Simulation summary

YbVO3 in Pnma | DFT (r2SCAN) | shear modulus: 85 GPa | Young's modulus: 223 GPa
Ba₄As₂S in No. 122 | r²SCAN + SOC | r2SCAN gap with the coupling: 1.40 eV
C10H14CoN8O2 in P-1 | r²SCAN+rVV10 | elastic constant (C24): 2.9 GPa | elastic constant (C25): -4.7 GPa | elastic constant (C26): -10.3 GPa | elastic constant (C34): 1.7 GPa | elastic constant (C35): 1.4 GPa | elastic constant (C36): -2.4 GPa
Hf₂AlB₆ in No. 191 | DFT (r2SCAN) | plasma frequency: 5.45 eV | rms Fermi velocity: 8.65 ×10⁵ m/s | resistivity times mean free path: 14.6 ×10⁻¹⁶ Ω m² | lowest plasma frequency: 5.28 eV | highest plasma frequency: 5.54 eV | resistivity times mean free path along best axis: 14.2 ×10⁻¹⁶ Ω m²
Lu₄N₂S₃ in No. 12 | r²SCAN shifted to the HSE06 gap | refractive index at long wavelengths: 2.44 | electronic permittivity: 5.95 | refractive index at 589 nm: 2.56 | birefringence at long wavelengths: 0.060 | birefringence at 589 nm: 0.079 | onset of direct absorption at 1 per μm: 3.36 eV
In2Al3P4Sb in Imm2 | optB88-vdW | hole mass (harmonic mean over directions): 0.254 m_e
Mo₆AlGe in No. 200 | mBEEF (remark: doubtful) | energy of mixing from Mo3Ge and Mo3Al in the Pm-3n structure: -13.13 meV/atom
GaSbO₃ in No. 148 | hybrid DFT (HSE06) | calculated band gap: 4.01 eV